Crystal	System	Method	Remark	Net spin moment (charge +2) [μB]
m-hafnia	Sc-for-Hf substitution paired with a Sc-for-Hf substitution	HSE06	the host may rearrange around Sc_Hf–Sc_Hf(+2)	2